Simulation summary

According to DFT (r2SCAN), Al3La10Ru in P63/mmc, #194 has a net magnetization of 0.046 T and a spin polarization P at the Fermi energy of -4 %.
According to DFT (r2SCAN), Fe4NiTi5 in P4/mmm, #123 has a net magnetization of 0.12 T and a spin polarization P at the Fermi energy of 41 %.
At the DFT (r2SCAN) level, BaCa4Rh in C2/c shows a net magnetization of 0.037 T and a spin polarization P at the Fermi energy of 3 %.
At the r2SCAN+U level, O7Pb2Pu2 in Cm, #8 shows a net magnetization of 0.39 T.
At the r2SCAN+U level, O8P2PuRb3 in C2/m, #12 shows a net magnetization of 0.25 T.
According to DFT (r2SCAN), Cr2GeS4 in Fd-3m, #227 has a net magnetization of 0.51 T and a spin polarization P at the Fermi energy of 100 %.
At the r2SCAN+U level, Mn5O8 in C2/m, #12 shows a net magnetization of 0.00 T and an energy by which FM order is favored over the best competing order of -1 meV per magnetic atom.
According to DFT (r2SCAN), Nb2MoCr in Imma has a net magnetization of 0.088 T and a spin polarization P at the Fermi energy of -28 %.
According to DFT (r2SCAN), B2Co5GaTi2 in P4/mbm, #127 has a net magnetization of 0.17 T and a spin polarization P at the Fermi energy of 70 %.
According to DFT (r2SCAN), Bi2IrSc5 in Pnma, #62 has a net magnetization of 0.056 T and a spin polarization P at the Fermi energy of 22 %.
At the DFT (r2SCAN) level, Ni13Pt3 in Amm2, #38 shows a net magnetization of 0.69 T and a spin polarization P at the Fermi energy of -76 %.
At the DFT (r2SCAN) level, MgNiPd14 in Amm2, #38 shows a net magnetization of 0.26 T and a spin polarization P at the Fermi energy of -69 %.
According to DFT (r2SCAN), Ruddlesden-Popper distrontium iridium tetroxide has a net magnetization of 0.12 T and a spin polarization P at the Fermi energy of -79 %. Experimentally, it has a saturation moment per atom of 0.02 μB (weak ferromagnetic moment from spin canting, approximate).
At the DFT (r2SCAN) level, Li3Mn3VS8 in R-3m shows a net magnetization of 0.59 T and a spin polarization P at the Fermi energy of 100 %.
At the r2SCAN+U level, RbCeIn2Br6 in R3 shows a net magnetization of 0.028 T.
According to DFT (r2SCAN), Co3FeIr in C2/m, #12 has a net magnetization of 1.85 T and a spin polarization P at the Fermi energy of -56 %.